r²SCAN+rVV10 gives Gd(NH2)3 (space group P63/m) (remark: the magnetic order is undecided) a net moment of 7.0 μB per formula unit.
DFT (LDA) predicts that TiIn3N4 (space group Pm-3m) (remark: another spin order may be lower) has a magnetic moment per formula unit of 0.58 μB.
LAK gives ReW3S6Se2 (space group P3m1) (remark: another spin order may be lower) a total spin moment of 1.00 μB/formula unit.
r²SCAN+rVV10 predicts that La2CH2 (space group Pnma) has a magnetic moment of 0.00 μB/formula unit.
DFT-PBE gives TaOs6Ir3 (space group P2_1/m) a magnetic moment of 0.00 μB per formula unit.
r²SCAN+rVV10 predicts that KTlC4 (space group P-3m1) has a total spin moment of 0.00 μB per formula unit.
rSCAN gives Sr2TiMnO6 (space group P4/mmm) (remark: other calculations of this phase find no net moment) a net magnetic moment of 3.0 μB/formula unit.
DFT (r2SCAN) predicts that FeCoPd4Si10 (space group C2/m) (remark: another spin order may be lower) has a total magnetic moment per formula unit of 1.27 μB.
r²SCANh gives α-PbO2-type MgH2 a magnetic moment of 0.00 μB per formula unit.
DFT (r2SCAN) gives Rh2Si (space group Fm-3m) a magnetic moment of 0.00 μB per formula unit.
hybrid DFT (HSE06) predicts that Ag2Pd3Se4 (space group P21/c) has a magnetic moment of 0.00 μB/formula unit.
DFT (r2SCAN) gives HgAlSbTe (space group R3m) a total magnetic moment of 0.00 μB/formula unit.